Calculated properties

1. Ba2OI2 (Ibam): r²SCAN+rVV10 unit cell volume (Z = 4) 708.8 Å³
2. Mg2SCl2 (P-3m1): r²SCAN+rVV10 unit cell volume 100.6 Å³, number of formula units Z 1, volume per atom 20.11 Å³
3. Ba8Sr7Bi8CdIn8O48 (P1): DFT-HSE06 unit cell volume 1160 Å³, number of atoms in the cell 80
4. Ag2PtCl6 (P-31m): DFT-r2SCAN unit cell volume 200.5 Å³, number of formula units Z 1
5. MnVCo6Al4 (I4/mmm): DFT-r2SCAN (remark: doubtful) unit cell volume 277.2 Å³, number of atoms in the cell 24, volume per atom 11.55 Å³
6. α-TiO (C2/m): DFT-r2SCAN unit cell volume 214.0 Å³, number of atoms in the cell 20, volume per atom 10.70 Å³
7. GaHf3N5 (C2/m): DFT-r2SCAN unit cell volume (Z = 4) 447.8 Å³, volume per atom 12.44 Å³
8. SrNiCuGe (P63mc): DFT-PBEsol unit cell volume 154.4 Å³, number of formula units Z 2, volume per atom 19.30 Å³
9. In4As2S3 (P63/mmc): r²SCAN+rVV10 unit cell volume 462.6 Å³, number of atoms in the cell 18, volume per atom 25.70 Å³
10. Mg2BeP2 (P3m1): DFT-HSE06 unit cell volume (Z = 1) 88.70 Å³, volume per atom 17.74 Å³
11. Sc2ZnSnO6 (P-6m2): DFT-PBEsol unit cell volume (10 atoms) 120.5 Å³
12. Ba2AgAu (P3m1): MACE-MPA-0 (machine-learned potential) unit cell volume (4 atoms) 182.7 Å³, volume per atom 45.67 Å³
13. GeSi2N4 (Pm): PET-OMat-S+D3(BJ) (machine-learned potential) unit cell volume (Z = 2) 155.2 Å³, volume per atom 11.08 Å³
14. HfZr2NbO8 (Pmm2): DFT-PBE unit cell volume 135.3 Å³, number of formula units Z 1
15. TaNb2Ru (P4/mmm): DFT-r2SCAN unit cell volume 66.96 Å³, number of formula units Z 1
16. stishovite (SiO2): DFT-PBE unit cell volume (6 atoms) 48.27 Å³
17. CaNiCu3Al (Amm2): DFT-r2SCAN unit cell volume 180.2 Å³, number of formula units Z 2
18. Ni3(BO3)2 (Pnnm): r²SCAN+U unit cell volume 200.9 Å³, number of atoms in the cell 22
19. MgCu2-type SrAl2: DFT-r2SCAN unit cell volume (24 atoms) 562.7 Å³
20. MgLi2SiS4 (I-42m): DFT-HSE06 unit cell volume 318.6 Å³, number of atoms in the cell 16
21. In4NSb2As (Pm): DFT-PBEsol unit cell volume 216.0 Å³, number of atoms in the cell 8
22. Nb4Pt3P8 (P-4m2): PET-OMat-S (machine-learned potential) unit cell volume (Z = 1) 234.9 Å³
23. Ti3Cr2Ge3 (P63/mcm): DFT-r2SCAN unit cell volume 241.6 Å³, number of atoms in the cell 16
24. YAlN2 (P3m1): PET-OMAD-S (machine-learned potential) unit cell volume 112.1 Å³, number of formula units Z 2, volume per atom 14.01 Å³
25. TiTa3Nb2C3 (Cm): DFT-PBEsol unit cell volume 243.0 Å³, number of formula units Z 2, volume per atom 13.50 Å³
26. Mn2RuGe (F-43m): SevenNet-l3i5 (machine-learned potential) unit cell volume 205.9 Å³, number of atoms in the cell 16
27. KPu2Cl7 (Cmmm): r²SCAN+U unit cell volume 658.0 Å³, number of atoms in the cell 20, volume per atom 32.90 Å³
28. Ta2Nb3C5 (Immm): revPBE unit cell volume 227.0 Å³, number of atoms in the cell 20
29. Ga3AlP2As2 (Fmm2): DFT (LDA) unit cell volume 677.4 Å³, number of atoms in the cell 32
30. stephanite (Ag5SbS4): PET-OMAD-S (machine-learned potential) unit cell volume (40 atoms) 797.5 Å³
31. rhombohedral YOF (R-3m): DFT-PBEsol unit cell volume (hexagonal axes) 229.5 Å³, number of formula units Z 6, volume per atom 12.75 Å³
32. HfNiGe (F-43m): DFT-r2SCAN unit cell volume 197.2 Å³, number of atoms in the cell 12